DFT results

With r2SCAN meta-GGA, we obtain for Sc5Sb4S (space group I4/mmm) an isochoric heat capacity C_V at T = 50 K of 79 J/(mol K), an isochoric heat capacity C_V at T = 100 K of 164 J/(mol K), an isochoric heat capacity C_V at T = 200 K of 221 J/(mol K), an isochoric heat capacity C_V at T = 298 K of 236 J/(mol K), an isochoric heat capacity C_V at T = 600 K of 246 J/(mol K) and an isochoric heat capacity C_V at T = 1000 K of 248 J/(mol K).
With r²SCAN+U+rVV10, we obtain for Sr3Fe2O5Br2 (space group I4/mmm) an isochoric heat capacity C_V at T = 50 K of 67 J/(mol K), an isochoric heat capacity C_V at T = 100 K of 145 J/(mol K), an isochoric heat capacity C_V at T = 200 K of 224 J/(mol K), an isochoric heat capacity C_V at T = 298 K of 258 J/(mol K), an isochoric heat capacity C_V at T = 600 K of 287 J/(mol K) and an isochoric heat capacity C_V at T = 1000 K of 295 J/(mol K).
Calculations on TmP5 (space group P21/m) with r2SCAN meta-GGA yield an isochoric heat capacity C_V at T = 50 K of 25.8 J/(mol K), an isochoric heat capacity C_V at T = 100 K of 63.0 J/(mol K), an isochoric heat capacity C_V at T = 200 K of 107.4 J/(mol K), an isochoric heat capacity C_V at T = 298 K of 126.6 J/(mol K), an isochoric heat capacity C_V at T = 600 K of 143.4 J/(mol K) and an isochoric heat capacity C_V at T = 1000 K of 147.0 J/(mol K).
With r²SCAN+rVV10, we obtain for BaAgP (space group P63/mmc) an isochoric heat capacity C_V at T = 50 K of 33.3 J/(mol K), an isochoric heat capacity C_V at T = 100 K of 55.5 J/(mol K), an isochoric heat capacity C_V at T = 200 K of 68.4 J/(mol K), an isochoric heat capacity C_V at T = 298 K of 71.7 J/(mol K), an isochoric heat capacity C_V at T = 600 K of 74.1 J/(mol K) and an isochoric heat capacity C_V at T = 1000 K of 74.4 J/(mol K).